Calculations on Fe₅Ge (P4/mmm, No. 123) with r2SCAN+rVV10 yield a unit-cell volume (6 atoms) of 72.02 Å³.
With r2SCAN+U, we obtain for PbCu₇W₈O₃₂ (C2, No. 5) a unit cell volume (96 atoms) of 1092 Å³ and a volume per atom of 11.37 Å³.
With r²SCAN, we obtain for Ba2Au2Sn (C2/c) a cell volume of 605.4 Å³ and a number of atoms in the cell of 20.
With MS1, we obtain for RuGa2 (Fddd) a volume of the unit cell (Z = 8) of 332.6 Å³.
Calculations on Lu₂O₂IBr (P4/nmm, No. 129) with rev-vdW-DF2 yield a unit cell volume of 254.0 Å³ and a number of atoms in the cell of 12.
Calculations on RbMgF₃ (Pm3̄m, No. 221) with LAK yield a cell volume V of 66.52 Å³, a number of formula units Z of 1 and a volume per atom of 13.30 Å³.
Calculations on Tl₂Ag₂SeTe (P6̄m2, No. 187) with r²SCAN yield a unit-cell volume of 170.4 Å³ and a number of formula units Z of 1.
With PET-OMat-S (machine-learned potential), we obtain for Na3Au (Fm-3m) a cell volume V of 401.8 Å³ and a number of atoms in the cell of 16.
With r²SCAN, we obtain for Sc2Te3 (C2/c) a cell volume (20 atoms) of 606.1 Å³ and a volume per atom of 30.31 Å³.
Calculations on PtPdGe₂ (Pmc2₁, No. 26) with optB88-vdW yield a unit cell volume of 136.0 Å³ and a number of atoms in the cell of 8.
With r2SCAN+D3(BJ)-ATM, we obtain for BeCd3S4 (P-43m) a unit cell volume (8 atoms) of 175.0 Å³.
With PET-OMAD-S (machine-learned potential), we obtain for Zr₄V₃CrGe₄ (C2/m, No. 12) a unit cell volume (24 atoms) of 390.3 Å³.
With AM05, we obtain for tausonite (SrTiO₃) a unit-cell volume of 59.53 Å³ and a number of atoms in the cell of 5.
Calculations on ordered ZnTe₀.₅S₀.₅ (Pmc2₁, No. 26) with Stillinger-Weber (force field) yield a cell volume of 193.3 Å³ and a number of atoms in the cell of 8.
With r²SCAN, we obtain for LiBH₃ (Pa3̄, No. 205) a unit cell volume of 288.0 Å³ and a number of formula units Z of 8.
With GGA-PBEsol, we obtain for HfCoB (P6̄2m, No. 189) a volume of the unit cell of 103.1 Å³ and a number of atoms in the cell of 9.
Calculations on SrCaI₂Br₂ (P1̄, No. 2) with r²SCAN yield a unit-cell volume (12 atoms) of 437.5 Å³.
Calculations on SrIn₂GeO₆ (P2₁/c, No. 14) with r²SCAN yield a cell volume of 566.4 Å³, a number of formula units Z of 4 and a volume per atom of 14.16 Å³.
Calculations on MnCoSb₂As₂ (Pm, No. 6) with MACE-MPA-0 (machine-learned potential) yield a cell volume of 111.4 Å³ and a number of formula units Z of 1.
Calculations on ZrSiO4 (R-3m) with GGA-PBEsol yield a unit cell volume (hexagonal axes, 18 atoms) of 168.5 Å³.
Calculations on Li8Sm3Hg5 (C2) with r²SCAN yield a unit-cell volume (32 atoms) of 663.0 Å³ and a volume per atom of 20.72 Å³.
Calculations on Pb₄(BO₃)₂(SO₄) (P2₁/c, No. 14) with r2SCAN0 yield a conventional cell volume (68 atoms) of 991.4 Å³.
Calculations on SrSeO₃ (Pnma, No. 62) with r²SCAN yield a unit-cell volume (20 atoms) of 306.2 Å³.
Calculations on YCuSi (P6̄2m, No. 189) with HSE yield a conventional cell volume (9 atoms) of 163.7 Å³.